Calculated properties

compound, space group, theory, remark, result
C₄HfV₃, "Pm3̄m, cubic", HSE, -, unit-cell volume 77.36 Å³; number of formula units Z 1
In₃La₄, "R3̄, rhombohedral", HISS, -, "unit cell volume (hexagonal axes, Z = 6) 1340 Å³; volume per atom 31.90 Å³"
AlBiO₃, "Cm, monoclinic", r2SCAN-L, -, unit cell volume 119.3 Å³; number of atoms in the cell 10
Fe2P-type GePt₂, "P6̄2m, hexagonal", GGA-PBE, -, unit cell volume (9 atoms) 142.6 Å³; volume per atom 15.85 Å³
CoO, "P6₃/mmc, hexagonal", PET-OMat-S (machine-learned potential), doubtful: it relaxed to a cell whose proportions differ from the given one's by over 8%, unit-cell volume (4 atoms) 39.65 Å³; volume per atom 9.913 Å³
F₇Rh, "Fmm2, orthorhombic", r²SCAN, -, unit cell volume (32 atoms) 468.2 Å³
Ti₄Zn, "I4/mmm, tetragonal", HSE, doubtful: it relaxed to a cell whose proportions differ from the given one's by over 8%, conventional cell volume 166.8 Å³; number of formula units Z 2
ScZnZr₂, "P4mm, tetragonal", MS0, -, conventional cell volume 84.69 Å³; number of formula units Z 1; volume per atom 21.17 Å³
Hf₂Si, "I4/mcm, tetragonal", r²SCAN, -, unit cell volume (Z = 4) 222.4 Å³
KLi6Sc, R-3m, PET-OMat-S (machine-learned potential), -, unit-cell volume (hexagonal axes) 664.1 Å³; number of formula units Z 3
H₆Na₂O₁₀SSe, "P1, triclinic", LDA, -, unit cell volume (20 atoms) 206.7 Å³
BaCu₂S₄Si, "P3₁21, trigonal", HSE, -, unit cell volume (24 atoms) 508.8 Å³
HfS₂Se₂Sn, "Pm, monoclinic", PET-OMat-S+D3(BJ) (machine-learned potential), -, volume of the conventional unit cell (Z = 1) 142.9 Å³
GaAlSbP, P3m1, PBE+D3(BJ), -, cell volume 98.48 Å³; number of formula units Z 1
GaInO₆Te, "P4₂nm, tetragonal", r2SCAN+rVV10, -, volume of the unit cell 202.5 Å³; number of formula units Z 2
AlInP₂, "Pmc2₁, orthorhombic", PET-OMat-S+D3(BJ) (machine-learned potential), -, cell volume V 181.5 Å³; number of formula units Z 2